Simulation summary

According to r2SCAN, Ni5RuPt4 (P4/mmm) has a saturation magnetization of 0.33 T and a spin polarisation at the Fermi level of -45 %.
According to r2SCAN+rVV10, HgCdPCl (Pmma) has a modulus of rigidity (G) of 11 GPa and a modulus of elasticity of 29 GPa.
According to r2SCAN, Mn2Fe2NiIrAl2 (P-4m2) has a nearest-neighbour bond length d(Fe–Al) of 2.48 Å, a nearest-neighbour bond length d(Mn–Fe) of 2.48 Å, a nearest-neighbour bond length d(Ni–Al) of 2.48 Å and a nearest-neighbour bond length d(Mn–Ir) of 2.60 Å.
At the r2SCAN+rVV10 level, C26H28N6 (P-1) shows a bulk elastic modulus of 12 GPa.
At the r2SCAN+rVV10 level, Al3B5N5Sb3 (P3m1) shows an average DOS within approximately ±0.4 eV of the Fermi level of 0.330 states/eV per atom.
According to r2SCAN+rVV10, Ge2SiSe4 (P21/c) (at 300 K) has a lattice thermal conductivity along the a axis of 0.82 W/mK, a lattice thermal conductivity along the b axis of 0.63 W/mK and a c-axis lattice thermal conductivity of 0.77 W/mK.
According to r2SCAN, the (100) surface of Ba4Cd4Ge19 (I-43m) has an electron work function of 3.6 eV.
According to GW (G0W0 from PBEsol), Rb2TeBr4I2 (101) (I4/m) (t_film = 12.7 Å) has a calculated band gap of 3.8 eV.
At the r2SCAN level, Mo5P4 (I4/m) shows an imaginary part of the interband dielectric function at 3 eV of 21 and an imaginary part of the interband dielectric function at 5 eV of 14.
At the r2SCAN level, Ga-jadeite (NaGaSi2O6) shows a strongest infrared line wavenumber of 874 1/cm, an integrated molar absorption coefficient of the strongest IR band of 1251 km/mol, a total infrared absorption intensity of 7101 km/mol and a highest polar LO phonon frequency of 1168 1/cm.
At the r2SCAN+U level, Cd2NiF6 (P42/mnm) shows an E(VB) − E(VB−1) in the spin channel of the valence-band maximum of 0.03 eV.
According to r2SCAN, Mg2RhTe (Cmcm) has a bulk elastic modulus of 69 GPa.